Simulation summary

crystal, space group, method, electron-phonon coupling strength
ordered CuSn0.75Ge0.25, P-6m2, linear response in r2SCAN, 0.45